Calculated properties

formula; symmetry; case; theory; remark; thermoelectric power (TEP) at 600 K with doping of 1e+18 per cubic centimetre [μV K⁻¹]; thermoelectric power (TEP) at 600 K with doping of 1e+19 per cubic centimetre [μV K⁻¹]; thermoelectric power (TEP) at 600 K with doping of 1e+20 per cubic centimetre [μV K⁻¹]; thermoelectric power (TEP) at 600 K with doping of 1e+21 per cubic centimetre [μV K⁻¹]
wurtzite MgSe; P63mc; holes; HSE06 with spin–orbit coupling; -; 668; 470; 278; 118
AuScSnTe3; No. 11; p-type conduction; r²SCAN with spin–orbit coupling; The undoped crystal's own electrons and holes change the coefficient by 10 μV/K or more up to 10¹⁹ per cm³ at 600 K and up to 10²⁰ at 900 K, and the second set's often at heavier doping and lower temperature too. Those values hang on the gap, and on giving electrons and holes the same relaxation time. r2SCAN usually makes a gap too narrow. HSE06 gives these bands a gap of 0.54 eV; 96; 270; 197; 45